DFT results

According to DFT-r2SCAN, BaRh4O8 (R-3m) has a spin polarization P of the electric current of 4 %.
According to r2SCAN+U, Tl3Pu2Br8 (C2/m) has a spin polarization P of the electric current of 100 %.
At the DFT-r2SCAN level, BaNa2Cs2F7 (C2/m) shows a spin polarization P of the electric current of -60 %.
According to r2SCAN+rVV10, Ce3CaRb4S8 (R-3m) has a spin polarization P of the electric current of 100 %.
According to r2SCAN+U, MnCuAgCl6 (C2/c) has a spin polarization P of the electric current of 100 %.
At the r2SCAN+rVV10 level, Mo2TaTe2Se4 (P3m1) shows a spin polarization P of the electric current of -37 %.